tetragonal Ba2FePbO6 (P4/mmm, #123) was studied in mBEEF, where its net spin moment equals 0.38 μB/atom.
Within r2SCAN meta-GGA, κ-Hf9V4S is found to have a net spin moment of 0.01 μB/atom.
rhombohedral magnesium cyanamide (R-3m, #166) was studied in r2SCAN meta-GGA, where its net spin moment equals 0.00 μB/atom.
Within r2SCAN meta-GGA, monoclinic BaAg2IrF8 (P2/m, #10) (+3% biaxial strain in the (100) plane) is found to have a net spin moment of 0.08 μB/atom.
monoclinic C20H56Br (C2, #5) was studied in r2SCAN+rVV10, where its net spin moment equals 0.00 μB/atom.
Measurements on Ni3Al (Pm-3m) find a saturation moment per atom of 0.0575 μB (L12). gamma′-trinickel aluminide (Pm-3m, #221) was studied in r2SCAN meta-GGA, where its net spin moment equals 0.22 μB/atom.
tetragonal Mg2YCo2 (I4/mmm, #139) was studied in AM05, where its net spin moment equals 0.10 μB/atom.
Within r2SCAN meta-GGA, tetragonal Mn2FeAl3 (P4/mmm, #123) is found to have a net spin moment of 0.50 μB/atom.
Rh3PdIn4 (I4/mmm) was studied in r2SCAN meta-GGA, where its net spin moment equals 0.00 μB/atom.
Within r2SCAN+U+rVV10, monoclinic InCrBr3 (P21/c, #14) is found to have a net spin moment of 0.00 μB/atom.
Within r2SCAN+rVV10, triclinic C10H5F4MnO2 (P-1, #2) is found to have a net spin moment of 0.00 μB/atom.
Within r2SCAN+U, monoclinic LiPuBr5 (C2/c, #15) is found to have a net spin moment of 0.57 μB/atom.
Within r2SCAN+rVV10, Y2CuSb4 (P-4m2) is found to have a net spin moment of 0.00 μB/atom.
Fe3InCd2 (P4/mmm) was studied in DFT (PBEsol), where its net spin moment equals 1.23 μB/atom.
Within vdW-DF2, FeCo4ZnGa2 (P4/mmm) is found to have a net spin moment of 0.58 μB/atom.
Within r2SCAN meta-GGA, Hf5ZnB8 (P-6m2) is found to have a net spin moment of 0.00 μB/atom.
hexagonal Ni4Zn3Al6Si (P63/mmc, #194) was studied in r2SCAN meta-GGA, where its net spin moment equals 0.00 μB/atom.
Within r2SCAN meta-GGA, monoclinic Sr2Ag2O3 (Cc, #9) is found to have a net spin moment of 0.00 μB/atom.
Within r2SCAN meta-GGA, tetragonal dihafnium nitride (P42/mnm, #136) is found to have a net spin moment of 0.00 μB/atom.
monoclinic ZrPt5Al (C2/m, #12) was studied in r2SCAN meta-GGA, where its net spin moment equals 0.00 μB/atom.
Within HSE06 hybrid DFT, cubic Lu3Au3Bi4 (I-43d, #220) is found to have a net spin moment of 0.00 μB/atom.
Within r2SCAN+U+rVV10, orthorhombic CuBO3 (Pmma, #51) is found to have a net spin moment of 0.00 μB/atom.
Within DFT (PBEsol), tetragonal V4ZnGa3 (P-4m2, #115) is found to have a net spin moment of 0.00 μB/atom.
cubic Ni4PdPt (F-43m, #216) was studied in r2SCAN meta-GGA, where its net spin moment equals 0.55 μB/atom.
Within r2SCAN meta-GGA, cubic YbCr2Al20 (Fd-3m, #227) is found to have a net spin moment of 0.14 μB/atom.
Within WC, Ba2PtNiSb2 (P-6m2) is found to have a net spin moment of 0.00 μB/atom.
Within r2SCAN+rVV10, Cd2Zn2TeSe3 (C2) is found to have a net spin moment of 0.00 μB/atom.
LaCo3Pd2 (Cmmm) was studied in DFT (PBEsol), where its net spin moment equals 0.77 μB/atom.
Within r2SCAN meta-GGA, orthorhombic Ba2OsC2 (Immm, #71) is found to have a net spin moment of 0.00 μB/atom.
orthorhombic TaIr (Pmma, #51) was studied in r2SCAN meta-GGA, where its net spin moment equals 0.00 μB/atom.
orthorhombic Mg2FeAlMo2O8 (Pmma, #51) was studied in r2SCAN+U, where its net spin moment equals 0.00 μB/atom.
Within r2SCAN meta-GGA, cubic MnRhPtZn (F-43m, #216) is found to have a net spin moment of 1.14 μB/atom.